According to DFT (r2SCAN), chromium uranate (CrUO4) in Pbcn has a total spin moment of 4.00 μB per formula unit. At the DFT (r2SCAN) level, Cs3Ni2O5 in Cmmm (remark: the magnetic order is undecided) shows a total spin moment of 3.0 μB per formula unit.